Calculations on the Al self-interstitial (Alᵢ) in defect chalcopyrite zinc aluminum selenide (in the growth that favours it most) with r2SCAN with HSE06 band edges yield a defect formation energy ΔHD,q (q = +1, EF = EV) of 0.34 eV, a defect formation energy ΔHD,q (q = 0, EF = EV) of 3.59 eV and a defect formation energy ΔHD,q (q = -1, EF = EV) of 6.90 eV.
Calculations on C at the O position (CO) in Zn₄B₆O₁₃ (I-43m, cubic) (site 2a at 0 0 0) with r2SCAN with HSE06 band edges yield a (2+/3+) thermodynamic transition level above the valence band edge of 1.25 eV, a (2+/3+) thermodynamic transition level below the conduction band edge of 4.23 eV, a (0/2+) thermodynamic transition level above the valence band edge of 1.61 eV, a (0/2+) thermodynamic transition level below the conduction band edge of 3.87 eV, a (2−/1−) thermodynamic transition level above the valence band edge of 4.26 eV and a (2−/1−) thermodynamic transition level below the conduction band edge of 1.22 eV.
With revTPSS, we obtain for SnRh₂Mn (I4/mmm, tetragonal) a magnetic moment of 0.00 μB per atom. As measured, SnRh2Mn (Heusler, Fm-3m) has a saturation moment per atom of 0.775 μB (5 K).
With r2SCAN+rVV10, we obtain for potassium monophosphide (KP) (P2₁2₁2₁, orthorhombic) a G-modulus of 11.7 GPa, a Young's modulus (Y) of 30.0 GPa, a Poisson's ratio of 0.28, a density ρ of 2.14 g/cm³, a bulk modulus of 22.8 GPa and a universal elastic anisotropy (AU) of 0.98.
With DFT-PBEsol, we obtain for Hf6Al2C (Fm-3m) a formation energy from the elements of -0.35 eV/atom.
Calculations on Ir₅WZr₆ (Immm, orthorhombic) with DFT (r2SCAN) yield an electric field gradient (EFG) Vzz at tungsten nuclei of -1.25 ×10²¹ V/m² and an asymmetry parameter of the electric field gradient at W of 0.93.
Calculations on electrons in hexagonal diamond Si (P63/mmc) with HSE06+SOC yield a maximum S²σ/τ at 300 K of 27 ×10¹⁰ W/(m K² s), a maximum S²σ/τ at 600 K of 82 ×10¹⁰ W/(m K² s) and a maximum S²σ/τ at 900 K of 150 ×10¹⁰ W/(m K² s).
Calculations on TiNiSiO₅ (Pnma, orthorhombic) with DFT (r2SCAN) yield a formation energy from the elements of -2.68 eV/atom.
Calculations on Cr₂Sr₃O₆ (I4/mmm, tetragonal) with r2SCAN+U yield a bulk modulus K of 126 GPa.
With r2SCAN+U, we obtain for GaFeBi₂O₆ (Cm, monoclinic) an energy above the convex hull of 21 meV per atom, a density ρ of 7.97 g/cm³ and a heat of formation with spin-orbit effects included of -1.549 eV/atom.
Calculations on the (001) face of BiScO₃ (P2₁/c, monoclinic) (15.0 Å film) with DFT (r2SCAN) yield a valence band maximum below the vacuum level of 5.61 eV.
With DFT (r2SCAN), we obtain for IrNiHf₂ (P2₁/m, monoclinic) an electric field gradient (EFG) Vzz at nickel nuclei of 3.14 ×10²¹ V/m², an asymmetry parameter of the electric field gradient at Ni of 0.18, an unsigned quadrupole coupling constant (QCC) of Ni of 12.3 MHz and a highest nuclear quadrupole resonance frequency of nickel of 6.19 MHz.
Calculations on MgLaCa₂ (I4/mmm, tetragonal) with DFT (r2SCAN) yield a Ca–Mg nearest-neighbor distance of 3.42 Å, a La–Mg nearest-neighbor distance of 3.42 Å and a Ca–La nearest-neighbor distance of 3.81 Å.
With r2SCAN+rVV10, we obtain for Cs2LiScSb2 (Ibam) an electron occupation of the 5p subshell per antimony atom of 4.5 and an occupied Sb 5p band centre relative to the VBM of -1.24 eV.
Calculations on Cu₃RhLa₂As₄ (P-4m2, tetragonal) with DFT (r2SCAN) yield an occupied Cu 3d band center relative to the Fermi level of -3.63 eV, an electron occupation of the 4s subshell per arsenic atom of 1.6, an occupied As 4s band center relative to the Fermi level of -11.59 eV, an electron occupation of the 4p subshell per arsenic atom of 3.7 and an occupied As 4p band center relative to the Fermi level of -3.95 eV.
With vdW-DF3-opt2, we obtain for KEuSiS4 (P21) a spin moment of europium of 6.38 Bohr magnetons.
Calculations on Ba₄B₂O₆BrCl (P3m1, trigonal) with HISS+SOC yield a ΔE_mix vs. P-3m1 Ba₂BO₃Br and P-3m1 Ba₂BO₃Cl of 1.932 meV per atom.
Calculations on Pb₄KS₅ (C2/m, monoclinic) with r2SCAN+rVV10 yield a bulk modulus K of 50 GPa.
Calculations on the (001) face of Ga₂RuNi₆Mn₃Sc₆ (C2/m, monoclinic) with DFT (r2SCAN) yield a specific surface energy of 1.90 J m-2.
Calculations on Y4Al4O11 (P1) with DD-RSH-CAM with spin-orbit coupling yield a calculated DD-RSH-CAM direct–fundamental gap difference Eg,dir − Eg of 0.24 eV.
With DFT (r2SCAN), we obtain for Al₂PtAcGe (I4mm, tetragonal) a density of states at the Fermi energy including spin-orbit interaction of 0.27 per eV per atom.
With r2SCAN+rVV10 with HSE06 band edges, we obtain for lead(001) on top of magnesium orthosilicate (100) a barrier height ΦBn of 3.56 eV.
Calculations on W₃VS₇Te (P3m1, trigonal) with rVV10 yield a magnetic moment of 0.07 μB per atom.
Calculations on kalsilite (KAlSiO4) (P63) with hybrid DFT (HSE06) yield an ion-clamped dielectric constant of 2.31, a refr. index of 1.52, a linear birefringence of 0.004, an optical reflectivity at photon energies below Eg of 0.043 and an optical polarizability of 7.31 Å³ per formula unit. Experiment gives it a refractive index of 1.54 (kalsilite, at 589 nm, single listed value) and a size of the birefringence of 0.005 (kalsilite, at 589 nm).